Computed values

- cubic Sc2CaO4 in Fd-3m: a learned potential, harmonic, at constant volume, on a structure that the potential relaxed and DFT didn't MLIP harmonic CV(298 K) 133.7 J/(mol K)
- monoclinic ZrY2O5 in P21/c: a learned potential, harmonic, at constant volume, on a structure that the potential relaxed and DFT didn't MLIP harmonic CV(298 K) 156.8 J/(mol K)
- hexagonal Mo3InTe3 in P63/m, element: Te: a learned potential, harmonic, at constant volume, on a structure that the potential relaxed and DFT didn't MLIP harmonic CV(298 K) 165.9 J/(mol K)
- CsLiHf2S5 in Cm: a learned potential, harmonic, at constant volume, on a structure that the potential relaxed and DFT didn't MLIP harmonic CV(298 K) 203.4 J/(mol K)
- tetragonal TiCl2F in P42/mmc: a learned potential, harmonic, at constant volume, on a structure that the potential relaxed and DFT didn't MLIP harmonic CV(298 K) 87.6 J/(mol K)
- orthorhombic Nb2ScAs in Cmcm: a learned potential, harmonic, at constant volume, on a structure that the potential relaxed and DFT didn't MLIP harmonic CV(298 K) 92.8 J/(mol K)
- Li2HfCl4F2 in I4/mmm: a learned potential, harmonic, at constant volume, on a structure that the potential relaxed and DFT didn't MLIP harmonic CV(298 K) 197.1 J/(mol K)
- orthorhombic Na4P2O7 in P212121: PET-MAD, harmonic, at constant volume, on a structure that the potential relaxed and DFT didn't MLIP harmonic CV(298 K) 233 J/(mol K) [experimental value: heat capacity 60.7 cal/(mol K) (290 to 371 K)]
- triclinic CuSb5S8 in P-1: a learned potential, harmonic, at constant volume, on a structure that the potential relaxed and DFT didn't MLIP harmonic CV(298 K) 325 J/(mol K)
- V3PTe3 in P63/m, element: Te: a learned potential, harmonic, at constant volume, on a structure that the potential relaxed and DFT didn't MLIP harmonic CV(298 K) 160.3 J/(mol K)
- monoclinic AlAcCl6 in C2: PET-MAD, harmonic, at constant volume, on a structure that the potential relaxed and DFT didn't MLIP harmonic CV(298 K) 184.0 J/(mol K)
- TiTaH3 in P4/nmm, element: H: PET-OMat, harmonic, at constant volume, on a structure that the potential relaxed and DFT didn't MLIP harmonic CV(298 K) 54.5 J/(mol K)
- tetragonal Be2Ni4KAs2 in P4/mmm: PET-MAD, harmonic, at constant volume, on a structure that the potential relaxed and DFT didn't MLIP harmonic CV(298 K) 196.2 J/(mol K)
- hexagonal CoBa3O3I2 in P-6m2: PET-OMat, harmonic, at constant volume, on a structure that the potential relaxed and DFT didn't MLIP harmonic CV(298 K) 207.9 J/(mol K)
- hexagonal TaCa2O6H3 in P63cm: a learned potential, harmonic, at constant volume, on a structure that the potential relaxed and DFT didn't MLIP harmonic CV(298 K) 188 J/(mol K)
- rhombohedral SrTlI3 in R3c: a learned potential, harmonic, at constant volume, on a structure that the potential relaxed and DFT didn't MLIP harmonic CV(298 K) 123.5 J/(mol K)
- trigonal U2Ca2Na13P3 in P-3m1: PET-OMat, harmonic, at constant volume, on a structure that the potential relaxed and DFT didn't MLIP harmonic CV(298 K) 482 J/(mol K)
- K2Se3 in P21212: a learned potential, harmonic, at constant volume, on a structure that the potential relaxed and DFT didn't MLIP harmonic CV(298 K) 120.5 J/(mol K)
- tetragonal HfGeS in P4/nmm, element: Ge: a learned potential, harmonic, at constant volume, on a structure that the potential relaxed and DFT didn't MLIP harmonic CV(298 K) 68.7 J/(mol K)
- hexagonal Rh3Hf3Ge2Si in P-62m: a learned potential, harmonic, at constant volume, on a structure that the potential relaxed and DFT didn't MLIP harmonic CV(298 K) 209.7 J/(mol K)
- orthorhombic BiK3O4 in Pmn21: a learned potential, harmonic, at constant volume, on a structure that the potential relaxed and DFT didn't MLIP harmonic CV(298 K) 172.8 J/(mol K)
- trigonal ZnBe2P2 in P-3m1: a learned potential, harmonic, at constant volume, on a structure that the potential relaxed and DFT didn't MLIP harmonic CV(298 K) 101.5 J/(mol K)
- tetragonal TcW5Ti2 in P4/mmm: a learned potential, harmonic, at constant volume, on a structure that the potential relaxed and DFT didn't MLIP harmonic CV(298 K) 186.4 J/(mol K)
- dolomite-type BaTi(BO3)2 in R-3: a learned potential, harmonic, at constant volume, on a structure that the potential relaxed and DFT didn't MLIP harmonic CV(298 K) 160 J/(mol K)